With the RPA on the volume (on PBEsol's orbitals), we obtain for Na2Al2TeS3 (C2) a V0 (RPA) of 24.76 Å^3/atom.
Calculations on BaMn2As2 (I4/mmm) with the RPA on the volume (on r²SCAN's orbitals) yield a V0 (RPA) of 23.49 Å^3/atom.